DFT results

- B1 Ba1 F2 N1 (P321): r2SCAN meta-GGA unit cell volume 237.2 Å³, number of formula units Z 3
- Al1 Au3 Cu2 (Cmmm): r2SCAN meta-GGA unit cell volume 358.1 Å³, number of atoms in the cell 24
- O2 Si1 (P2_1/c): SevenNet-0+D3(BJ) (machine-learned potential) (remark: doubtful) cell volume 1126 Å³, number of formula units Z 24, volume per atom 15.64 Å³
- F2 Li4 Se2 Sr1 (P4/mmm): PET-MAD-S 1.6+D3(BJ) (machine-learned potential) cell volume 191.6 Å³, number of atoms in the cell 9
- Cl8 Cs3 Fe2 Tl1 (C2): r2SCAN+U+rVV10 conventional cell volume 906.6 Å³, number of formula units Z 2
- Nb3Mo3AgAl (Pmm2): GGA-PBEsol cell volume 129.3 Å³, number of formula units Z 1
- O3 Sc1 Y1 (R-3c): SevenNet-l3i5 (machine-learned potential) cell volume (hexagonal axes, 30 atoms) 433.5 Å³, volume per atom 14.45 Å³
- Li4Mn3O8 (R-3m): PBE+U unit cell volume (hexagonal axes) 433.4 Å³, number of formula units Z 3
- D022 WNi3: GGA-PBEsol unit cell volume (Z = 2) 92.01 Å³, volume per atom 11.50 Å³
- La1 O6 Sb2 Sc1 (R3m): DFT-LDA unit-cell volume (hexagonal axes, Z = 3) 514.2 Å³
- tetragonal CsAuCl3 perovskite (I4/mmm): r2SCAN-L unit cell volume 609.4 Å³, number of formula units Z 4, volume per atom 30.47 Å³
- FeSi-type OsSi (P213): r2SCAN meta-GGA unit cell volume (8 atoms) 108.1 Å³, volume per atom 13.52 Å³